Simulation summary

Q: What does r2SCAN and r2SCAN+rVV10 give for ZnCaSrAs₂ [Cmc2₁]?
A: The refractive indices for light polarised (along a) is 3.055, the refractive indices for light polarised (along b) is 2.982 and the refractive indices for light polarised (along c) is 3.024.

Task: estimate the r2SCAN meta-GGA result for KSrCO₃F [P-6m2].
Answer: refractive indices for light polarised (across c) 1.535 and refractive indices for light polarised (along c) 1.427